{"compound": "CsTl", "space_group": "Fddd, #70", "method": "r²SCAN", "volume [Å³ per atom]": 48.7}
{"compound": "CaO", "space_group": "Pm-3m", "method": "an optimally tuned hybrid", "computed band gap [eV]": 5.28, "experiment": "CaO (Fm-3m): band gap 7.0 eV"}